formula & symmetry & system & theory & remark & result \\
\hline
tetragonal Ruddlesden-Popper Sr₃Hf₂O₇ & - & (110) surface plane, terminated by a half layer of O over Sr₃Hf₂O₃, from the bulk band edges & DFT (r2SCAN) & - & E_vac − E_CBM 1.74 eV \\
rhombohedral Ni₂CrTaO₆ & R3, No. 146 & - & OFR2 & - & largest local magnetic moment (spin contribution) 2.726 μB \\
rhombohedral Ba₂Zn₂I & R3̄m, No. 166 & - & r²SCAN+rVV10 & - & theoretical E_g^SOC 0.00 eV \\
HfZrV2Si2 & I4mm & - & hybrid DFT (HSE06) & - & softest optical mode frequency at q = 0 (negative if unstable) 133.4 cm-1 \\
monoclinic KLiZnO₂ & C2/m, No. 12 & - & DFT (r2SCAN) & - & low-frequency dielectric constant 9.5 \\
monoclinic La(SeH)₂Cl & P2₁/m, No. 11 & - & DFT (r2SCAN) & - & density of states effective mass for electrons 1.2 m_e; conduction band effective density of states N_c at 300 K 3.4e+19 cm^-3; energy offset of the second conduction band from the first 0.17 eV; m_h* 0.91 m_e; density of states effective mass of holes 1.0 m_e; effective density of states at the valence band edge at 300 K 2.6e+19 cm^-3 \\
tetragonal Co₄Mn₂GaSi & P4/mmm, No. 123 & 1:1 superlattice & PET-OMat-S (machine-learned potential) & - & modulus of rigidity (Hill average) 100.4 GPa; polycrystalline Young's modulus (Hill) 258.4 GPa; isotropic Poisson ratio (VRH) 0.287; isotropic aggregate V_P 6.458 km s⁻¹; transverse sound velocity v_t of the polycrystalline aggregate 3.530 km s⁻¹; Θ_D (elastic) 520.4 K \\
Sr2GaAlSe5 & Cmc21 & N on Se's site, site 4a at 0 0.31 0.29 & DD-RSH-CAM & - & (3+/2+) thermodynamic transition level above the valence band edge 0.06 eV; (3+/2+) thermodynamic transition level below the conduction band edge 2.59 eV; (2+/+) thermodynamic transition level above the valence band edge 0.38 eV; (2+/+) thermodynamic transition level below the conduction band edge 2.28 eV; (+/0) thermodynamic transition level above the valence band edge 1.07 eV; (+/0) thermodynamic transition level below the conduction band edge 1.58 eV \\
orthorhombic Cd(SH)I & Pmn2₁, No. 31 & - & r²SCAN+rVV10 & - & V_zz at the S nucleus 10.8 ×10²¹ V/m²; asymmetry parameter of the electric field gradient at S 0.09; unsigned quadrupole coupling constant (QCC) of S 18.1 MHz; highest NQR transition frequency for S 9.08 MHz; V_zz at the I nucleus -22.5 ×10²¹ V/m²; asymmetry parameter of the electric field gradient at I 0.81 \\
hexagonal Hf₄GaC₂Te & P6̄m2, No. 187 & - & DFT (r2SCAN) & - & interband imaginary permittivity ε″ at 0.5 eV 48; interband imaginary permittivity ε″ at 0.75 eV 44; interband imaginary permittivity ε″ at 1 eV 32; interband imaginary permittivity ε″ at 1.25 eV 24; interband imaginary permittivity ε″ at 1.5 eV 20; interband imaginary permittivity ε″ at 2 eV 15 \\
orthorhombic AgAu₂PS₄ & I222, No. 23 & - & DFT (r2SCAN) & signs depend on the cell's orientation & nonlinear optical coefficient d14 19.9 pm/V \\
RbAc2US6 & R3 & - & hybrid DFT (HSE06) & - & theoretical E_g^dir 2.65 eV \\
Cu2InAlS3Se & P1 & Mn substituting for Cu (site 1 of 2), 1 in 8 & DFT (PBEsol) & - & net μ_spin per cell 4.059 μB; largest local magnetic moment (spin contribution) 3.674 μB \\
orthorhombic Ti₃Mn & Cmcm, No. 63 & - & DFT (r2SCAN) & - & bare Drude plasma energy 3.15 eV; smallest eigenvalue of the unscreened plasma frequency tensor 3.00 eV; lowest-energy plasmon 8.56 eV; fraction of incident sunlight absorbed by an opaque specimen 45 %; daylight transmission at 10 nm thickness 28 %; bandwidth of hyperbolic dispersion 0.00 eV \\
Ag2PbBr4 & C2/m & +0.75% biaxial strain in the (010) plane & hybrid DFT (HSE06) & - & softest optical mode frequency at q = 0 (negative if unstable) 22.27 cm-1 \\
non-crystalline Ga–Sn–O (34.8 at.% Ga, 4.3 at.% Sn and 60.9 at.% O) & - & - & r²SCAN with HSE06's shift & a learned potential made the glass & refractive index (633 nm) 1.919 \\